Simulation summary

When Y2LaP3 (P63/mmc) is calculated with r²SCAN+rVV10, the net spin moment is 0.00 μ_B/atom.